| Crystal | Space group | Theory | Result |
|---|---|---|---|
| EuRh3Ge7 | R-3c | DFT (r2SCAN) | maximum spin moment within an atomic sphere 6.68 Bohr magnetons; splitting between spin-up and spin-down bands averaged over the top 1 eV of filled states 0.013 eV; average spin splitting in the lowest 1 eV of unoccupied states 0.012 eV; maximum current spin polarization 0.0 %; altermagnetic stabilisation energy, min E_other − min E_AM -0.9 meV per magnetic atom |
| orthorhombic Am2OCl8 | Immm | r2SCAN+rVV10 | maximum spin moment within an atomic sphere 4.30 Bohr magnetons |
| tetragonal FeRu4Ga3 | P4/mmm | DFT (r2SCAN) | maximum spin moment within an atomic sphere 3.11 Bohr magnetons |
| Ti2Fe2RhPtGa2 | P-4m2 | DFT (r2SCAN) | maximum spin moment within an atomic sphere 2.10 Bohr magnetons |
| MgMnP2O7 | P-1 | r2SCAN+U | maximum spin moment within an atomic sphere 4.13 Bohr magnetons |
| triclinic TiV7O12 | P1 | r2SCAN+U | maximum spin moment within an atomic sphere 1.77 Bohr magnetons |
| rhombohedral MnCo2Al4 | R-3m | DFT (r2SCAN) | maximum spin moment within an atomic sphere 3.17 Bohr magnetons |
| tetragonal Cs2KRuO4 | I-4 | DFT (r2SCAN) | maximum spin moment within an atomic sphere 0.47 Bohr magnetons |